First-principles data

compound	symmetry	method	remark	result
NaLi6CaCo10Al12	P4mm	r2SCAN	-	conventional cell volume (Z = 1) 471.0 Å³; volume per atom 15.70 Å³
NaGdGa6	P4/mmm	PBE	-	unit-cell volume (8 atoms) 158.6 Å³; volume per atom 19.82 Å³
LiLaSbAs	P4/nmm	r2SCAN	-	cell volume (Z = 2) 192.9 Å³
ScInAl2N4	P2/m	LDA	-	unit cell volume 79.26 Å³; number of formula units Z 1; volume per atom 9.907 Å³
CaMg3H8	Immm	PBE+D3(BJ)	-	unit cell volume (24 atoms) 266.5 Å³
C8H20Cl4CuN2O4	P2_1/c	r2SCAN+rVV10	-	volume of the conventional unit cell (Z = 2) 783.1 Å³
InHf3N2	P63/mmc	r2SCAN	-	unit cell volume (12 atoms) 179.3 Å³
Ni6SiGe2	P-6	PBEsol	-	cell volume (9 atoms) 101.2 Å³; volume per atom 11.25 Å³
Hf3ZrSe8	P1	WC	-	volume of the unit cell 266.8 Å³; number of atoms in the cell 12
RbCrO2	P6_3/mmc	r2SCAN+rVV10	-	unit cell volume 102.3 Å³; number of atoms in the cell 8
Ni2In-type Mn2Sn	-	revTPSS	-	unit cell volume 92.22 Å³; number of formula units Z 2; volume per atom 15.37 Å³
Zr2GeSeS4	R3m	r2SCAN	-	conventional cell volume (hexagonal axes) 595.7 Å³; number of formula units Z 3
B1 PrAs	-	SCAN	-	volume of the conventional unit cell (Z = 4) 224.6 Å³; volume per atom 28.07 Å³
Cs2Al2As2O7	Imm2	r2SCAN+rVV10	-	volume of the conventional unit cell (Z = 2) 482.0 Å³
TlInV2O8	P-1	PBE+U	-	unit cell volume 358.3 Å³; number of formula units Z 2; volume per atom 14.93 Å³
CaRhP	P6_3/mmc	PBEsol	-	unit cell volume (Z = 2) 114.4 Å³; volume per atom 19.06 Å³
Zn4S3Se	P3m1	PBE+D3(BJ)	-	volume of the conventional unit cell 160.3 Å³; number of atoms in the cell 8; volume per atom 20.04 Å³
V2MoRuN2	C2	PBEsol	doubtful: it relaxed to a cell whose proportions differ from the given one's by over 8%	unit cell volume 130.2 Å³; number of atoms in the cell 12
VNb2N3	P-62m	PET-MAD-S 1.6 (machine-learned potential)	-	unit cell volume 61.13 Å³; number of formula units Z 1
graphite (C)	P6_3/mmc	LDA	-	unit cell volume 33.40 Å³; number of atoms in the cell 4
LiLa2CuO2Te2	P-4m2	rMS-RPBEl	-	unit-cell volume 168.5 Å³; number of atoms in the cell 8
Co2ZnAl	Fm-3m	PBEsol	-	conventional cell volume (16 atoms) 180.2 Å³
ScNbB4	P6/mmm	PET-OMAD-S (machine-learned potential)	-	cell volume (6 atoms) 56.08 Å³; volume per atom 9.347 Å³
LiBiH6	R-3	PET-MAD-S 1.6 (machine-learned potential)	-	unit cell volume (hexagonal axes, 24 atoms) 268.6 Å³